Calculated properties

Task: estimate the PBEsol result for GaInZrY (P4mm, tetragonal).
Answer: min. optical phonon freq. at Γ (imag. as negative) 97.70 cm⁻¹

Task: estimate the HSE06 result for AlIn4PAs4 (Imm2, orthorhombic) (+2% uniaxial strain along [100]).
Answer: min. optical phonon freq. at Γ (imag. as negative) 48.84 cm⁻¹

Q: What does PBEsol give for ZnCd2MgTe4 (R3m, rhombohedral)?
A: The min. optical phonon freq. at Γ (imag. as negative) is 23.90 cm⁻¹.

Task: estimate the PET-MAD-S 1.6 (machine-learned potential) result for TiTa2N3 (P6_3/mmc, hexagonal).
Answer: min. optical phonon freq. at Γ (imag. as negative) 70.74 cm⁻¹

Task: estimate the EAM (force field) result for L12 Pt3Zr (Pm-3m, cubic) (-0.75% biaxial strain in the (001) plane).
Answer: min. optical phonon freq. at Γ (imag. as negative) 66.67 cm⁻¹

Q: What does LDA give for MgCa2NSb (P4/mmm, tetragonal)?
A: The min. optical phonon freq. at Γ (imag. as negative) is 85.12 cm⁻¹.

Q: What does PBEsol give for VCu3S3Se (R3m, rhombohedral) (+1.5% uniaxial strain along [11-20])?
A: The min. optical phonon freq. at Γ (imag. as negative) is 88.38 cm⁻¹, the relative permittivity εr (electronic contribution, averaged over directions) is 7.871 and the directionally averaged long-wavelength refractive index is 2.805.

Task: estimate the PET-OMat-S (machine-learned potential) result for Al4InSb5 (Imm2, orthorhombic).
Answer: min. optical phonon freq. at Γ (imag. as negative) 40.89 cm⁻¹, κl,avg (300 K) 14.22 W/mK and κl,avg (300 K, no isotope scattering) 14.35 W/mK

Task: estimate the HISS result for C15 TaV2 (Fd-3m) (-2% uniaxial strain along [110]).
Answer: min. optical phonon freq. at Γ (imag. as negative) 62.97 cm⁻¹

Q: What does rVV10 give for Mg2Al2S2Se3 (P-3m1)?
A: The min. optical phonon freq. at Γ (imag. as negative) is 38.28 cm⁻¹.

Task: estimate the PET-OMat-S (machine-learned potential) result for Ni4Fe (Immm, orthorhombic).
Answer: min. optical phonon freq. at Γ (imag. as negative) 118.6 cm⁻¹

Q: What does HSE06 give for Sc3Te2Se (P-3m1) (-1.5% uniaxial strain along [0001])?
A: The min. optical phonon freq. at Γ (imag. as negative) is 96.68 cm⁻¹.

Q: What does r2SCAN give for B2NP (I-42d, tetragonal)?
A: The min. optical phonon freq. at Γ (imag. as negative) is 412.2 cm⁻¹, the κl,avg (300 K) is 180.8 W/mK, the lattice thermal conductivity perpendicular to the c axis at 300 K is 186.1 W/mK, the lattice thermal conductivity parallel to c (300 K) is 170.2 W/mK and the κl,avg (300 K, no isotope scattering) is 195.1 W/mK.

Q: What does SG4 give for Ca2RhLiN (P4/mmm)?
A: The min. optical phonon freq. at Γ (imag. as negative) is 67.94 cm⁻¹.

Q: What does PET-OMAD-S (machine-learned potential) give for Zn2Pb2Se3Te (Cm, monoclinic)?
A: The min. optical phonon freq. at Γ (imag. as negative) is 29.07 cm⁻¹.

Task: estimate the r2SCAN result for Zn3CdMg2O6 (P3m1, trigonal) (-0.8% biaxial strain in the (10-10) plane).
Answer: min. optical phonon freq. at Γ (imag. as negative) 65.79 cm⁻¹, relative permittivity εr (electronic contribution, averaged over directions) 4.237 and directionally averaged long-wavelength refractive index 2.058

Task: estimate the HISS result for GaRuGe (F-43m, cubic).
Answer: min. optical phonon freq. at Γ (imag. as negative) 179.5 cm⁻¹

Task: estimate the PET-MAD-S 1.6 (machine-learned potential) result for CuMoNbTi (F-43m, cubic) (-1% biaxial strain in the (001) plane).
Answer: min. optical phonon freq. at Γ (imag. as negative) 164.4 cm⁻¹

Q: What does PET-OMat-S (machine-learned potential) give for CoIrNb (P6_3/mmc, hexagonal) (+3.6% uniaxial strain along [11-20], other dimensions held)?
A: The min. optical phonon freq. at Γ (imag. as negative) is 71.60 cm⁻¹.

Q: What does PBEsol give for Mg2Zn2S3Se (Pm) (-1.6% uniaxial strain along [010])?
A: The min. optical phonon freq. at Γ (imag. as negative) is 61.36 cm⁻¹, the relative permittivity εr (electronic contribution, averaged over directions) is 5.259 and the directionally averaged long-wavelength refractive index is 2.293.

Q: What does PBEsol give for GaHg3Sr (I4mm, tetragonal) (on the lattice of SrZn3Ga)?
A: The min. optical phonon freq. at Γ (imag. as negative) is 25.02 cm⁻¹.

Q: What does PBEsol give for Hg3AuSr4 (Pmm2, orthorhombic) (remark: doubtful: it relaxed to a cell whose proportions differ from the given one's by over 8%)?
A: The min. optical phonon freq. at Γ (imag. as negative) is 27.20 cm⁻¹.

Task: estimate the HSE06 result for wolframite-type indium niobate (+1.5% shear strain between [100] and [010]).
Answer: min. optical phonon freq. at Γ (imag. as negative) 118.5 cm⁻¹

Task: estimate the SevenNet-0 (machine-learned potential) result for Hf2NiSi2 (Immm).
Answer: min. optical phonon freq. at Γ (imag. as negative) 80.73 cm⁻¹